DFT results

When rhombohedral SnSiWO6 (space group R3) is calculated with PET-OMat-S (machine-learned potential), the volume of the unit cell (hexagonal axes) is 363.3 Å³, the number of formula units Z is 3 and the volume per atom is 13.45 Å³. We ran PET-MAD-S 1.6+D3(BJ) (machine-learned potential) on rhombohedral Al4Te2SeS (space group R3m) and found that its unit cell volume (hexagonal axes, 24 atoms) is 647.2 Å³ and its volume per atom is 26.97 Å³. We ran GGA-PBEsol on monoclinic yttrium orthotantalate (space group P21) and found that its volume of the conventional unit cell (12 atoms) is 140.5 Å³. When cubic Cs2NaFeF6 (cesium sodium iron fluoride) (space group Fm-3m) is calculated with PET-OMat-S (machine-learned potential), the volume of the unit cell is 699.8 Å³, the number of atoms in the cell is 40 and the volume per atom is 17.49 Å³. We ran vdW-DF on rock-salt ZnO (space group Fm-3m) and found that its volume of the unit cell (Z = 4) is 84.04 Å³. When tetragonal Zr2PtIr3Si4 (zirconium platinum iridium silicide) (space group P-4m2) is calculated with vdW-DF2, the volume of the unit cell (10 atoms) is 171.5 Å³ and the volume per atom is 17.15 Å³. When C15 Laves phase BaPd2 (space group Fd-3m) is calculated with GGA-PBEsol, the unit cell volume is 492.9 Å³ and the number of formula units Z is 8. When NaLi2F3 (space group I4/mmm) is calculated with PET-MAD-S 1.6 (machine-learned potential), the unit cell volume is 125.7 Å³ and the number of atoms in the cell is 12. When Ga4As2PSb (space group I-4) is calculated with AM05, the unit cell volume (16 atoms) is 383.5 Å³. We ran r²SCAN on monoclinic MnIn8Ga7Al16O48 (space group C2) and found that its unit cell volume (Z = 2) is 1850 Å³. We ran r²SCAN on cubic Mg4P6N12S (space group I-43m) and found that its volume of the conventional unit cell (46 atoms) is 566.7 Å³. We ran SevenNet-0 (machine-learned potential) on NbTaCo2 (space group P4/mmm) and found that its cell volume V (4 atoms) is 59.00 Å³. We ran PBE+D3 on trigonal Sn2SSe3 (space group P-3m1) and found that its volume of the conventional unit cell (12 atoms) is 311.6 Å³. We ran r2SCAN+rVV10 on monoclinic Cs3Rb2ThP3 (cesium rubidium thorium phosphide) (space group C2/m) and found that its unit cell volume is 1467 Å³ and its number of formula units Z is 4. When Hf2MnPd (space group Fm-3m) is calculated with HSE, the cell volume is 271.3 Å³, the number of formula units Z is 4 and the volume per atom is 16.96 Å³. When triclinic Ac2NiOsO8 (actinium nickel osmium oxide) (space group P-1) is calculated with r2SCAN+U, the volume of the unit cell (12 atoms) is 167.8 Å³ and the volume per atom is 13.98 Å³.